Computed values

Compound & Space group & Method & Result \\
\hline
Al2 Pb1 Pt1 Sr1 & Fmm2 & r²SCAN & unit cell volume (Z = 4) 458.6 Å³ \\
Ag2 Pd3 Sn2 & R3m & r²SCAN & unit-cell volume (hexagonal axes) 384.6 Å³; number of formula units Z 3 \\
Mn3Pt4Au & Pmmm & r²SCAN & unit cell volume (Z = 1) 121.3 Å³ \\
GaB5N5As & P3m1 & r2SCAN+rVV10 & unit-cell volume 113.5 Å³; number of formula units Z 1 \\